{"formula": "SrAg₅Bi₃ intermetallic", "sg": "P2₁/m, #11", "xc": "r2SCAN", "total magnetic moment per formula unit [μB]": 0.00}
{"formula": "VCo3B2", "sg": "P6/mmm", "xc": "r2SCAN", "total magnetic moment per formula unit [μB]": 0.7}
{"formula": "ScNbCo2", "sg": "Fm-3m", "xc": "r2SCAN", "total magnetic moment per formula unit [μB]": 2.0}
{"formula": "MnCr2WO8", "sg": "Cmmm", "xc": "PBEsol", "remark": "other calculations of this phase find no net moment", "total magnetic moment per formula unit [μB]": 8.49}
{"formula": "LiTaO₂ (lithium tantalum oxide)", "sg": "R3̄m, #166", "xc": "r²SCAN+rVV10", "total magnetic moment per formula unit [μB]": 0.00}
{"formula": "CsCrP2Se3S4", "sg": "C2", "xc": "r²SCAN+rVV10", "total magnetic moment per formula unit [μB]": 0.00}
{"formula": "Ca₂AgSi₃ (calcium silver silicide)", "sg": "Fmmm, #69", "xc": "r2SCAN", "total magnetic moment per formula unit [μB]": 0.00}
{"formula": "Mg₂Co₃CuO₆ (magnesium cobalt copper oxide)", "sg": "Pm, #6", "xc": "PBEsol", "remark": "not the ground state", "total magnetic moment per formula unit [μB]": 8.24}
{"formula": "plutonium triiodide", "sg": "R3̄, #148", "xc": "r²SCAN+rVV10", "total magnetic moment per formula unit [μB]": 0.00}
{"formula": "MgCu6Zn5", "sg": "P-3m1", "xc": "r2SCAN", "total magnetic moment per formula unit [μB]": 0.00}
{"formula": "lead(II) oxide", "sg": "P4/nmm, #129", "xc": "r2SCAN", "total magnetic moment per formula unit [μB]": 0.00}
{"formula": "La₄O₆F₂", "sg": "Cmm2, #35", "xc": "r2SCAN", "total magnetic moment per formula unit [μB]": 0.00}
{"formula": "CoCu₃Al₄ intermetallic", "sg": "P4/mmm, #123", "xc": "rMS-RPBEl", "remark": "other calculations of this phase find no net moment", "total magnetic moment per formula unit [μB]": 0.64}
{"formula": "K₂Na₄Mn₃O₆ (potassium sodium manganese oxide)", "sg": "C2/c, #15", "xc": "PBE+U", "total magnetic moment per formula unit [μB]": 0.00}
{"formula": "CaFeSnP₃O₁₂", "sg": "R3c, #161", "xc": "r²SCAN+U", "total magnetic moment per formula unit [μB]": 0.00}
{"formula": "ScCrCo₆C (scandium chromium cobalt carbide)", "sg": "F4̄3m, #216", "xc": "PBE", "total magnetic moment per formula unit [μB]": 0.92}
{"formula": "Zr4Ni4Pb3Bi", "sg": "I-42m", "xc": "r2SCAN", "total magnetic moment per formula unit [μB]": 0.00}
{"formula": "GaAg₂BO₄", "sg": "R3̄m, #166", "xc": "r2SCAN", "total magnetic moment per formula unit [μB]": 0.00}
{"formula": "Hf6CN2", "sg": "P-31m", "xc": "r2SCAN", "total magnetic moment per formula unit [μB]": 0.86}
{"formula": "palladium diarsenide", "sg": "Pa3̄, #205", "xc": "r²SCAN+rVV10", "total magnetic moment per formula unit [μB]": 0.00}
{"formula": "Sr₃BiO₅ (strontium bismuth oxide)", "sg": "P2₁/c, #14", "xc": "r2SCAN", "total magnetic moment per formula unit [μB]": 0.00}
{"formula": "MnCaF₂I₂", "sg": "R3̄m, #166", "xc": "LDA", "remark": "another spin order may be lower", "total magnetic moment per formula unit [μB]": 5.00}
{"formula": "Na9Cr5O10", "sg": "P-3m1", "xc": "r2SCAN", "total magnetic moment per formula unit [μB]": 0.00}
{"formula": "Ho₂CuO₄ (holmium copper oxide)", "sg": "I4/mmm, #139", "xc": "r2SCAN", "remark": "4f moments left out", "total magnetic moment per formula unit [μB]": 0.00}
{"formula": "PtNi intermetallic", "sg": "P2₁3, #198", "xc": "PBEsol", "remark": "another spin order may be lower", "total magnetic moment per formula unit [μB]": 1.11}
{"formula": "KCuHfS₃ (potassium copper hafnium sulfide)", "sg": "Cmcm, #63", "xc": "r²SCAN+rVV10", "total magnetic moment per formula unit [μB]": 0.00}
{"formula": "LuRu intermetallic", "sg": "Pm3̄m, #221", "xc": "r2SCAN", "total magnetic moment per formula unit [μB]": 0.00}
{"formula": "WMnSrBaO₆", "sg": "F4̄3m, #216", "xc": "r2SCAN", "remark": "other calculations of this phase find no net moment", "total magnetic moment per formula unit [μB]": 5.0}
{"formula": "NiFeTa₄O₁₂ (nickel iron tantalum oxide)", "sg": "Cmmm, #65", "xc": "r²SCAN+U", "total magnetic moment per formula unit [μB]": 0.00}
{"formula": "Sr2Ag3In", "sg": "Cm", "xc": "r²SCAN+rVV10", "total magnetic moment per formula unit [μB]": 0.00}
{"formula": "PtTaTe₅ (platinum tantalum telluride)", "sg": "Cmcm, #63", "xc": "r²SCAN+rVV10", "total magnetic moment per formula unit [μB]": 0.00}
{"formula": "USbSe", "sg": "P4/nmm, #129", "xc": "LDA", "total magnetic moment per formula unit [μB]": 2.52}